DFT results

| formula | symmetry | method | remark | result |
|---|---|---|---|---|
| AgZnInSe$_3$ | Cm | hybrid DFT (HSE06) | - | calculated minimum direct band gap 0.95 eV |
| Cu2Mn3O8 | C2/m | hybrid DFT (HSE06) | - | calculated minimum direct band gap 3.02 eV |
| Y$_2$NpPuO$_8$ | P$\bar{1}$ | r²SCAN+U | - | calculated minimum direct band gap 1.11 eV; calculated energy gap including spin-orbit interaction 0.81 eV |
| ErOCl | R$\bar{3}$m | hybrid DFT (HSE06) | 4f levels left out | calculated minimum direct band gap 6.44 eV |
| SrLaAgTeS2 | Cmcm | hybrid DFT (HSE06) | - | calculated minimum direct band gap 1.85 eV; calculated energy gap including spin-orbit interaction 1.78 eV; calculated direct gap E$_g$,dir with spin-orbit coupling included 1.78 eV |
| Li2ZnGeO4 | Pc | hybrid DFT (HSE06) | - | calculated minimum direct band gap 5.09 eV; calculated energy gap including spin-orbit interaction 5.09 eV |
| KBa$_2$O(PO$_4$) | I4/mcm | hybrid DFT (HSE06) | - | calculated minimum direct band gap 4.49 eV; calculated energy gap including spin-orbit interaction 4.47 eV |
| K$_2$Na$_2$Eu$_4$Ta$_2$O$_{13}$ | C2/c | DFT (r2SCAN) | - | calculated minimum direct band gap 0.42 eV; calculated energy gap including spin-orbit interaction 0.39 eV |